compound  space group  case  theory  remark  result
GaAl4As4Sb  C2  -  GGA-PBEsol  -  effective mass of electrons 0.12 m₀
ZnPtTeO₆  P3̄1c  at 300 K  r²SCAN  -  cubic anharmonicity of the forces at classical thermal amplitudes as a percentage of the harmonic term 12; percentage contribution of four-phonon processes to the scattering of heat-carrying phonons 8; coherence contribution to lattice thermal conductivity in percent 3
orthorhombic LaRhO₃  -  Mg_La center  r2SCAN with HSE06 band edges  -  (0/1−) defect level above the top of the valence band 0.06 eV; (0/1−) defect level below the bottom of the conduction band 2.08 eV
Ni₂Ag₆In  Immm  -  SOGGA  doubtful: it includes the strain energy of another functional's geometry  formation enthalpy 0.1 eV atom⁻¹
C7H8S  P21  +1.2% biaxial strain in the (010) plane  rVV10  -  V/N 10 Å^3/atom
Sn2TaS2  P63/mmc  -  r2SCAN+rVV10  -  L* (CIELAB colour) 82; a* 0.00; b* value 1; chroma C* 1
Na₃Ho₂ErS₆  C2/m  -  r²SCAN  4f levels left out  calculated band-gap energy 2.7 eV
Sr₃Ni₄As₄  Immm  -  r²SCAN  -  Sr 4d partial density of states at the Fermi level per eV per Sr atom 0.29; Ni 3d partial density of states at the Fermi level per eV per Ni atom 0.88; As 4s partial density of states at the Fermi level per eV per As atom 0.036; As 4p partial density of states at the Fermi level per eV per As atom 0.46
TaCu₃  P4/mmm  -  LDA  -  V/N 13 Å^3/atom
La3AcZr4O14  R-3m  -  r²SCAN  -  electron effective mass for density of states calculations 1.1 m₀; conduction band effective density of states Nc at 300 K 3e+19 cm⁻³; gap to the next-higher conduction band 0.42 eV; hole effective mass 1.9 m₀; hole DOS effective mass 3.6 m₀; effective density of states in the valence band at 300 K 1.7e+20 cm⁻³
SiTe  Cmc2₁  at 300 K  r2SCAN+rVV10  -  median mean free path Λ of thermal energy carriers 26 nm; κ-weighted median phonon speed 2.1 km s⁻¹; τ_median of heat-conducting phonons 15 ps
HfZr2Ti  I-4m2  -  r²SCAN  -  absolute local spin moment on Ti including SOC 0.62 μB; total spin magnetization with SOC 0.53 μB per formula unit
Hf₃FeRh₂  P4/mmm  -  MS-B86bl  doubtful  net magnetization 0.2 μ_B/atom
ErCrCoSi₂  P4/nmm  double counting: fixed, bands: pbesol, kelvin: 600  PBEsol+DMFT at 600 K with a fixed double counting  4f levels left out  magnetic-ion character at the poorer band edge in DMFT, set to 0 if gapless or if a wide band determines the gap 0.00 %
AuBiAs  P3m1  -  r²SCAN  -  interband ε2 at 0.5 eV 63; interband ε2 at 0.75 eV 71; interband ε2 at 1 eV 97; interband ε2 at 1.25 eV 81; interband ε2 at 1.5 eV 50; interband ε2 at 2 eV 20
TaRu/β-Ga₂O₃(010) Schottky junction  -  -  r²SCAN  -  specific interface energy γi 0.30 J m⁻²